Formula, Symmetry, System, Method, AMSET input longitudinal modulus [GPa]
monoclinic Te₂Se, P2/c, "temperature: 300, bands: hse06, carriers: holes, doping: 19", strained cells' stresses (r2SCAN), 21